Task: estimate the SevenNet-0 (machine-learned potential) result for intermetallic YbPd2Pt (P4/mmm, no. 123).
Answer: cell volume (4 atoms) 67.91 Å³

Q: What does r²SCAN give for intermetallic CrRu2Ir6 (C2/m, no. 12)?
A: The cell volume (Z = 2) is 248.2 Å³.

Q: What does SevenNet-l3i5 (machine-learned potential) give for SrRuTeO6 (P312, no. 149)?
A: The cell volume (Z = 1) is 131.9 Å³.

Q: What does GGA-PBEsol give for Sr2OsO6 (strontium osmium oxide) (P-3, no. 147)?
A: The cell volume is 111.8 Å³ and the number of formula units Z is 1.